r2SCAN+rVV10 gives orthorhombic rubidium thallium gold oxide RbTl₂AuO₂ in Pnnm, no. 58 an electron band mass of 0.60 m0.
r2SCAN+rVV10 gives monoclinic C₅H₈N₄OS in P2₁/c, no. 14 an electron band mass of 6.40 m0.
r2SCAN+rVV10 gives monoclinic lithium strontium protactinium selenide Li₃Sr₂PaSe₆ in C2/m, no. 12 an electron band mass of 49.00 m0.
r2SCAN+rVV10 gives monoclinic thallium dysprosium bismuth selenide Tl₃DyBi₂Se₆ in C2/m, no. 12 an electron band mass of 0.26 m0.
r²SCAN gives CsH3As4O12 in P1 an electron band mass of 0.59 m0.
r2SCAN+U gives tetragonal zinc nickel iron fluoride ZnNiFeF₆ in P4₂nm, no. 102 an electron band mass of 0.50 m0.
r2SCAN+U predicts that rhombohedral cobalt indium tin oxide CoIn₂SnO₆ in R3, no. 146 has an electron band mass of 0.24 m0.
r²SCAN predicts that KLiSi2O5 in P21 has an electron band mass of 0.51 m0.
r2SCAN+U+rVV10 predicts that tetragonal Br₄I₂Rb₂W in I4/mmm, no. 139 has an electron band mass of 1.70 m0.
r2SCAN+rVV10 gives triclinic BO₃Sb in P1̄, no. 2 an electron band mass of 1.20 m0.
LDA predicts that delafossite AgGaO₂ in R3̄m, no. 166 (-0.8% [0001] uniaxial strain) has an electron band mass of 0.37 m0.
r²SCAN gives trigonal AsCaO₆V in P312, no. 149 an electron band mass of 1.09 m0.
TM predicts that Mg2Zn3Se5 in R3m has an electron band mass of 0.15 m0.
rVV10 predicts that α-oxygen (O) (-1.5% (100) biaxial strain) has an electron band mass of 2.28 m0.
r²SCAN predicts that In3Ga2AlAs6 in C222 has an electron band mass of 0.04 m0.
PBEsol predicts that AuC2N3 in Cmcm has an electron band mass of 0.26 m0.
r2SCAN+rVV10 predicts that triclinic C₁₈H₁₄N₈ in P1̄, no. 2 has an electron band mass of 4.70 m0.
r²SCAN predicts that monoclinic indium scandium gallium nitride In₂Sc₃GaN₆ in Pm, no. 6 has an electron band mass of 0.28 m0.
mBJ predicts that Al5P4As in I-4 (remark: doubtful) has an electron band mass of 0.36 m0.
r2SCAN+rVV10 predicts that triclinic C₂₈H₂₄N₂S₂ in P1̄, no. 2 has an electron band mass of 4.30 m0.
r²SCAN predicts that monoclinic LiNaSSe₃V₂ in C2/m, no. 12 has an electron band mass of 0.90 m0.
LDA gives rhombohedral strontium bismuth sulfide SrBi₂S₄ in R3̄m, no. 166 an electron band mass of 0.25 m0.
PBEsol predicts that trigonal barium manganese zinc fluoride BaMnZnF₆ in P312, no. 149 has an electron band mass of 0.53 m0.
r²SCAN gives monoclinic cesium potassium thallium fluoride Cs₂K₃TlF₆ in C2/m, no. 12 an electron band mass of 1.20 m0.
LAK gives monoclinic Bi₄SSeTe₄ in Pm, no. 6 an electron band mass of 0.16 m0.
r2SCAN+rVV10 predicts that BiCrSe3 in P21/m has an electron band mass of 0.56 m0.
r²SCAN predicts that tetragonal potassium thallium cadmium fluoride K₂TlCd₂F₇ in I4/mmm, no. 139 has an electron band mass of 0.68 m0.
r2SCAN+rVV10 gives BaSn2O3 in C2/m an electron band mass of 0.67 m0.
r²SCAN predicts that tetragonal Cu₂ErO₂S₂Y in P4mm, no. 99 has an electron band mass of 0.37 m0.
PBEsol gives Sc3AlGaN5 in Imm2 an electron band mass of 0.32 m0.
r²SCAN predicts that hexagonal rubidium lithium tungsten oxide RbLiWO₄ in P6₃, no. 173 has an electron band mass of 0.63 m0.
HLE17 predicts that Na9AsTe3 in Pm-3m has an electron band mass of 0.26 m0.